TaVRh<sub>2</sub> intermetallic in P4/mmm, #123 by r²SCAN => Drude plasma energy ħΩ_p 4.72 eV, root-mean-square Fermi velocity 4.31 ×10⁵ m/s, electrical resistivity times electron MFP 10.3 ×10⁻¹⁶ Ω m², ħω_p,min 4.09 eV, ħω_p (max) 5.00 eV, ρλ along the most favorable axis 9.32 ×10⁻¹⁶ Ω m²
sodium nickel sulfide NaNi<sub>4</sub>S<sub>2</sub> in Cmmm, #65 by r²SCAN => Drude plasma energy ħΩ_p 2.68 eV, root-mean-square Fermi velocity 3.00 ×10⁵ m/s, electrical resistivity times electron MFP 22.9 ×10⁻¹⁶ Ω m², ħω_p,min 0.72 eV, ħω_p (max) 3.32 eV, ρλ along the most favorable axis 15.2 ×10⁻¹⁶ Ω m²
La5Al3 in I4/mcm by r²SCAN => Drude plasma energy ħΩ_p 2.38 eV, root-mean-square Fermi velocity 2.60 ×10⁵ m/s, electrical resistivity times electron MFP 25.1 ×10⁻¹⁶ Ω m², ħω_p,min 1.97 eV, ħω_p (max) 3.04 eV, ρλ along the most favorable axis 17.6 ×10⁻¹⁶ Ω m²
La<sub>4</sub>SiSb<sub>2</sub> in I-42d, #122 by r2SCAN+rVV10 => Drude plasma energy ħΩ_p 1.71 eV, root-mean-square Fermi velocity 1.90 ×10⁵ m/s, electrical resistivity times electron MFP 35.0 ×10⁻¹⁶ Ω m², ħω_p,min 1.38 eV, ħω_p (max) 1.85 eV, ρλ along the most favorable axis 29.8 ×10⁻¹⁶ Ω m²
PdCu4Ag in Cmmm by r²SCAN => Drude plasma energy ħΩ_p 6.94 eV, root-mean-square Fermi velocity 9.37 ×10⁵ m/s, electrical resistivity times electron MFP 9.92 ×10⁻¹⁶ Ω m², ħω_p,min 6.65 eV, ħω_p (max) 7.15 eV, ρλ along the most favorable axis 9.30 ×10⁻¹⁶ Ω m²
Ce<sub>5</sub>Al intermetallic in P6/mmm, #191 by r²SCAN => Drude plasma energy ħΩ_p 1.88 eV, root-mean-square Fermi velocity 1.37 ×10⁵ m/s, ħω_p,min 1.81 eV, ħω_p (max) 2.01 eV
Pt<sub>3</sub>Zn<sub>2</sub>Al intermetallic in P-3m1, #164 by r²SCAN => Drude plasma energy ħΩ_p 7.42 eV, root-mean-square Fermi velocity 8.76 ×10⁵ m/s, electrical resistivity times electron MFP 8.23 ×10⁻¹⁶ Ω m², ħω_p,min 7.24 eV, ħω_p (max) 7.51 eV, ρλ along the most favorable axis 8.03 ×10⁻¹⁶ Ω m²
(O2)Zn2F5 in Cmmm by r²SCAN => Drude plasma energy ħΩ_p 1.11 eV, root-mean-square Fermi velocity 1.15 ×10⁵ m/s, electrical resistivity times electron MFP 56.7 ×10⁻¹⁶ Ω m², ħω_p,min 0.37 eV, ħω_p (max) 1.66 eV, ρλ along the most favorable axis 34.9 ×10⁻¹⁶ Ω m²
barium nickel copper arsenide BaNiCuAs<sub>2</sub> in I-4m2, #119 by r²SCAN => Drude plasma energy ħΩ_p 4.21 eV, root-mean-square Fermi velocity 4.95 ×10⁵ m/s, electrical resistivity times electron MFP 14.5 ×10⁻¹⁶ Ω m², ħω_p,min 2.77 eV, ħω_p (max) 4.77 eV, ρλ along the most favorable axis 11.4 ×10⁻¹⁶ Ω m²
platinum copper germanide Pt<sub>2</sub>CuGe in P4/mmm, #123 by r²SCAN => Drude plasma energy ħΩ_p 6.12 eV, root-mean-square Fermi velocity 8.15 ×10⁵ m/s, electrical resistivity times electron MFP 11.1 ×10⁻¹⁶ Ω m², ħω_p,min 5.05 eV, ħω_p (max) 7.83 eV, ρλ along the most favorable axis 6.88 ×10⁻¹⁶ Ω m²
YHgTl intermetallic in P-3m1, #164 by r²SCAN => Drude plasma energy ħΩ_p 2.03 eV, root-mean-square Fermi velocity 4.93 ×10⁵ m/s, electrical resistivity times electron MFP 61.2 ×10⁻¹⁶ Ω m², ħω_p,min 1.80 eV, ħω_p (max) 2.14 eV, ρλ along the most favorable axis 55.9 ×10⁻¹⁶ Ω m²
YAu<sub>8</sub>Ga<sub>2</sub> intermetallic in C2/m, #12 by r²SCAN => Drude plasma energy ħΩ_p 4.83 eV, root-mean-square Fermi velocity 7.73 ×10⁵ m/s, electrical resistivity times electron MFP 17.6 ×10⁻¹⁶ Ω m², ħω_p,min 3.61 eV, ħω_p (max) 6.22 eV, ρλ along the most favorable axis 11.4 ×10⁻¹⁶ Ω m²